Simulation summary

DFT-r2SCAN gives V2NbSb (space group Ama2) a bulk modulus B_0 of 166 GPa. DFT-r2SCAN gives Mo3B2 (space group Immm) an ε_1 at 633 nm of 1.0 and an imaginary relative permittivity (2nk) at 633 nm of 24. r2SCAN+rVV10 predicts that cubic SiC2N4(100) on a cubic GeTe(100) substrate has a shortest nearest-neighbour distance across the interface of 1.93 angstrom. r2SCAN+rVV10 gives CaRhBi2 (space group P4/nmm) a bandgap calculated with spin–orbit coupling (SOC) of 0.00 eV. DFT (LDA) predicts that cation-ordered orthorhombic TiZnN2 (remark: doubtful: it includes the strain energy of another functional's geometry) has a formation energy per atom of -1.19 eV per atom. SevenNet-l3i5 (machine-learned potential) predicts that In2YRbBr6 (space group R3) has a formation energy per atom of -1.48 eV per atom. HSE06 with spin–orbit coupling gives Ga4GeSb2Se (space group I-42m) a relaxation-time-normalized electrical conductivity of the undoped crystal parallel to the a axis at 300 K of 1.1e-05 ×10¹⁸ per Ω m s, a relaxation-time-normalized electrical conductivity of the undoped crystal parallel to the a axis at 600 K of 0.011 ×10¹⁸ per Ω m s, a relaxation-time-normalized electrical conductivity of the undoped crystal parallel to the a axis at 900 K of 0.16 ×10¹⁸ per Ω m s, a c-axis electrical conductivity per relaxation time σ/τ of the undoped material at 300 K of 1e-05 ×10¹⁸ per Ω m s, a c-axis electrical conductivity per relaxation time σ/τ of the undoped material at 600 K of 0.011 ×10¹⁸ per Ω m s and a c-axis electrical conductivity per relaxation time σ/τ of the undoped material at 900 K of 0.15 ×10¹⁸ per Ω m s. r2SCAN and r2SCAN+rVV10 gives ZnN6 (space group P21/c) a low-frequency dielectric constant of 5.5. r2SCAN shifted to the HSE06 gap predicts that CeLi2S3 (space group C2/c) has a calculated absorption onset energy minus bandgap of 0.26 eV, a direct absorption edge (α = 10 μm⁻¹) of 2.44 eV, a direct absorption coefficient at 589 nm of 0.00 per μm and a η_max of an ideal 0.5 μm thick solar cell (direct transitions only) of 14.3 %. DFT-r2SCAN predicts that the dilute limit of Cu doping in Ti8CN7 (space group Fm-3m) (remark: it replaces Ti; with a chemical potential of -2.24 eV for the replaced atom) has a dissolution energy from the elemental solute of 2.35 eV. HSE06+D3 gives triclinic Mo2Ag2O7 a low-frequency dielectric constant of 15.7. When it is measured, the static permittivity is 13.3 (ceramic, microwave, sintered at 460 C). r2SCAN+rVV10 predicts that AcCs4O4 (space group C2/m) has a calculated band gap of 0.18 eV. DFT-HSE06 gives ordered Sn0.125Ge0.375Si0.5 (space group I-42m) an atomic volume of 22.7 Å^3/atom. DFT-HSE06 gives MgCa2N2 (space group C2/m) (biaxial ε_∥ = +1%, (001) plane) a distance from Ca to its farthest first-shell neighbor of 3.046 angstrom and a lattice strain perpendicular to the (001) planes of -0.548 %. DFT-r2SCAN gives Ga2TiZr2 (space group P4/mbm) a Zr 4d electron count per atom (filled states) of 3.1, a band center ε_4d − E_F of occupied Zr states of -1.45 eV, a Ti 3d electron count per atom (filled states) of 2.7, a band center ε_3d − E_F of occupied Ti states of -0.86 eV, a Ga 4s electron count per atom (filled states) of 1.1 and a band center ε_4s − E_F of occupied Ga states of -6.52 eV. DFT-HSE06 predicts that InAl3P4 (space group R3m) has a calculated minimum direct energy gap of 2.827 eV. DFT-r2SCAN predicts that U3Si (space group I4/mcm) has an ε_1 at 633 nm of -8.8 and an imaginary relative permittivity (2nk) at 633 nm of 34. DFT-r2SCAN gives Co4UB (space group P6/mmm) a volume-normalized absorption cross section of a small nanosphere in water (400–700 nm) of 11 μm²/μm³ and a volume-normalized absorption cross section of a small nanosphere in water (700–1350 nm) of 3.6 μm²/μm³. DFT-r2SCAN predicts that AuCu2La (space group Cmcm) has a magnitude of e²qQ/h at the Cu site of 11.1 MHz and a position of the highest-frequency peak in the copper NQR spectrum of 5.60 MHz. r2SCAN+rVV10 predicts that SnS (space group P4/nmm) has an electron effective mass m* of 0.59 m_e. In experiments on SnS (Pnma), the electron mass is 0.45 m_e (density-of-states, approximate). DFT-r2SCAN gives ZnAu4Sc2Y (space group R-3m) an interband imaginary permittivity ε″ at 0.5 eV of 84, an interband imaginary permittivity ε″ at 0.75 eV of 66, an interband imaginary permittivity ε″ at 1 eV of 54, an interband imaginary permittivity ε″ at 1.25 eV of 36, an interband imaginary permittivity ε″ at 1.5 eV of 27 and an interband imaginary permittivity ε″ at 2 eV of 11. r2SCAN+rVV10 predicts that CsHF (space group I4/mmm) has an energy above hull (E_hull) of 36 meV atom⁻¹, an E_coh of 3.24 eV per atom and a volumetric mass density of 3.83 g cm⁻³. DFT-r2SCAN predicts that Cr2B (space group Fddd) has a smallest boron–boron separation d_min of 2.12 angstrom and a Cr–B nearest-neighbor distance of 2.19 angstrom. DFT-r2SCAN gives Al2Ga3N3As2 (space group C2) (+3% biaxial strain in the (001) plane, other dimensions held) an electron effective mass m* of 0.12 m_e.